Computed values

- Mn₃O₄F₂ (P2₁/c): r2SCAN+U shifted to the HSE06 gap refractive index at 589 nm (along b) 3.01, refractive index at 589 nm (at 30° from a) 3.20, refractive index at 589 nm (at 53° from c) 5.61
- ordered Cs₁.₅Rb₀.₅CuAs (Pm): r2SCAN+rVV10 shifted to the HSE06 gap refractive index at 589 nm (at 27° from a) 2.61, refractive index at 589 nm (at 48° from c) 3.07, refractive index at 589 nm (along b) 3.41
- Ba₂SrTi₃O₉ (Cmm2): r2SCAN shifted to the HSE06 gap refractive index at 589 nm (along a) 2.33, refractive index at 589 nm (along b) 2.33, refractive index at 589 nm (along c) 2.27
- Cs4KCuO2S (P4/mmm): r2SCAN+rVV10 shifted to the HSE06 gap refractive index at 589 nm (across c) 1.88, refractive index at 589 nm (along c) 1.89
- Tl4NpSe4 (C2/m): r2SCAN+rVV10 shifted to the HSE06 gap refractive index at 589 nm (at 48° from c) 3.32, refractive index at 589 nm (along b) 3.37, refractive index at 589 nm (at 17° from a) 3.39
- NaCu₂CmF₈ (I422): r2SCAN shifted to the HSE06 gap refractive index at 589 nm (across c) 1.55, refractive index at 589 nm (along c) 1.59
- LaGdCu₂O₂Se₂ (P4mm): r2SCAN shifted to the HSE06 gap refractive index at 589 nm (across c) 2.89, refractive index at 589 nm (along c) 2.73
- PbP₇ (P2₁/c): r2SCAN shifted to the HSE06 gap refractive index at 589 nm (at 26° from a) 3.98, refractive index at 589 nm (at 59° from c) 4.35, refractive index at 589 nm (along b) 4.52